{"compound": "Cs2NiBrCl6", "space_group": "I4/mmm", "method": "r²SCAN+U+rVV10", "E_above_hull [meV atom⁻¹]": 89, "mass density [g/cm3]": 3.51}
{"compound": "Sc2P3N7", "space_group": "P-42_1m", "method": "r2SCAN", "E_above_hull [meV atom⁻¹]": 0.0, "E_coh per atom [eV/atom]": 5.53, "mass density [g/cm3]": 3.74}
{"compound": "Na3La2PuTe6", "space_group": "C2/m", "method": "r²SCAN+rVV10", "E_above_hull [meV atom⁻¹]": 0.0, "E_coh per atom [eV/atom]": 4.10, "mass density [g/cm3]": 5.59, "formation energy per atom including spin-orbit coupling [eV/atom]": -1.538}
{"compound": "Li4Be3(PO4)3I", "space_group": "P-43n", "method": "r2SCAN", "E_above_hull [meV atom⁻¹]": 0.0, "E_coh per atom [eV/atom]": 5.37, "mass density [g/cm3]": 2.86, "formation energy per atom including spin-orbit coupling [eV/atom]": -2.619}
{"compound": "CeAmSe3", "space_group": "Cmcm", "method": "r²SCAN+rVV10", "remark": "Four compounds that might be among its lowest competing phases went uncalculated, so the energy above the hull may be too low; One structure of this formula that might lie lower, CeAmSe3 (structure by analogy, space group P2_1/m, with 20 atoms in its primitive cell), went uncalculated, so the energy above the hull may be too low", "E_above_hull [meV atom⁻¹]": 100}
{"compound": "IrTe7Cl7", "space_group": "P-1", "method": "r²SCAN+rVV10", "E_above_hull [meV atom⁻¹]": 0.0, "E_coh per atom [eV/atom]": 2.87, "mass density [g/cm3]": 5.18, "formation energy per atom including spin-orbit coupling [eV/atom]": -0.569}
{"compound": "CaU(PO4)2", "space_group": "Pnma", "method": "r²SCAN+U", "E_above_hull [meV atom⁻¹]": 0.0, "mass density [g/cm3]": 5.19}
{"compound": "Zn3CoO4", "space_group": "Pmn2_1", "method": "r²SCAN+U", "E_above_hull [meV atom⁻¹]": 5, "mass density [g/cm3]": 5.58}
{"compound": "KGeVTe3", "space_group": "P21/m", "method": "r²SCAN+rVV10", "E_above_hull [meV atom⁻¹]": 48, "E_coh per atom [eV/atom]": 3.50, "mass density [g/cm3]": 4.98, "formation energy per atom including spin-orbit coupling [eV/atom]": -0.590}
{"compound": "Sr3AtO7", "space_group": "Cm", "method": "r2SCAN", "E_above_hull [meV atom⁻¹]": 110, "mass density [g/cm3]": 5.42, "formation energy per atom including spin-orbit coupling [eV/atom]": -1.746}
{"compound": "TlGdCu2F8", "space_group": "I422", "method": "r²SCAN+U", "E_above_hull [meV atom⁻¹]": 40, "mass density [g/cm3]": 6.04, "formation energy per atom including spin-orbit coupling [eV/atom]": -2.696}
{"compound": "alpha-Mg2P2O7", "method": "r2SCAN", "E_above_hull [meV atom⁻¹]": 0.0, "E_coh per atom [eV/atom]": 5.51, "mass density [g/cm3]": 3.09, "experimental value": "density 3.06 g/cm³ (monoclinic)"}
{"compound": "SmBr2F", "space_group": "R3m", "method": "r²SCAN+rVV10", "remark": "4f levels left out", "E_above_hull [meV atom⁻¹]": 0.0, "mass density [g/cm3]": 5.51}
{"compound": "Gd6RhCl10", "space_group": "P-1", "method": "r²SCAN+rVV10", "E_above_hull [meV atom⁻¹]": 21, "E_coh per atom [eV/atom]": 4.84, "mass density [g/cm3]": 4.90}
{"compound": "C36H36N2Si2", "space_group": "P-1", "method": "r²SCAN+rVV10", "E_above_hull [meV atom⁻¹]": 209, "E_coh per atom [eV/atom]": 5.02, "mass density [g/cm3]": 1.23}
{"compound": "CsK2TlBr6", "space_group": "R3", "method": "r²SCAN+rVV10", "E_above_hull [meV atom⁻¹]": 67, "E_coh per atom [eV/atom]": 2.79, "mass density [g/cm3]": 3.76, "formation energy per atom including spin-orbit coupling [eV/atom]": -1.399}
{"compound": "RbNaTaCl6", "space_group": "P-31c", "method": "r²SCAN+rVV10", "E_above_hull [meV atom⁻¹]": 86, "E_coh per atom [eV/atom]": 3.88, "mass density [g/cm3]": 3.02, "formation energy per atom including spin-orbit coupling [eV/atom]": -1.861}
{"compound": "LiTl3In2I6", "space_group": "C2/m", "method": "r²SCAN+rVV10", "E_above_hull [meV atom⁻¹]": 45, "E_coh per atom [eV/atom]": 2.61, "mass density [g/cm3]": 5.76, "formation energy per atom including spin-orbit coupling [eV/atom]": -0.670}
{"compound": "Rb3FeCl5", "space_group": "I422", "method": "r²SCAN+U+rVV10", "E_above_hull [meV atom⁻¹]": 15, "mass density [g/cm3]": 3.05}
{"compound": "ZnNiSiO4", "space_group": "Cmcm", "method": "r²SCAN+U", "E_above_hull [meV atom⁻¹]": 35, "mass density [g/cm3]": 5.05}
{"compound": "chopinite Mg3(PO4)2", "method": "r2SCAN", "E_above_hull [meV atom⁻¹]": 53, "E_coh per atom [eV/atom]": 5.47, "mass density [g/cm3]": 3.16, "experimental value": "density 2.74 g/cm³ (monoclinic)"}
{"compound": "BaWF6", "space_group": "C2/m", "method": "r²SCAN+U", "E_above_hull [meV atom⁻¹]": 68, "mass density [g/cm3]": 5.79}
{"compound": "La2CuAlSe5", "space_group": "Cmc2_1", "method": "r2SCAN", "E_above_hull [meV atom⁻¹]": 29, "E_coh per atom [eV/atom]": 4.72, "mass density [g/cm3]": 5.80}
{"compound": "Tl5Nb2Cl12", "space_group": "C2/m", "method": "r²SCAN+rVV10", "E_above_hull [meV atom⁻¹]": 94, "E_coh per atom [eV/atom]": 3.51, "mass density [g/cm3]": 5.02, "formation energy per atom including spin-orbit coupling [eV/atom]": -1.302}